Simulation summary

tetragonal Mg₅Zr₄ [I4/mmm, No. 139] | r²SCAN | C11: 113 GPa | C12: 14.5 GPa | C13: 53.5 GPa | C33: 80.9 GPa | C44: 59.9 GPa | C66: 25.9 GPa
tetragonal Hf₄CuGe [I422, No. 97] | r²SCAN | C11: 181 GPa | C12: 118 GPa | C13: 108 GPa | C33: 167 GPa | C44: 71.4 GPa | C66: 41.6 GPa
monoclinic Sc₃Re₂Si₄ [C2/c, No. 15] | r²SCAN | C46: 1.2 GPa
monoclinic Sr₃Pt₂Si₄ [C2/m, No. 12] | r²SCAN | C46: -5.7 GPa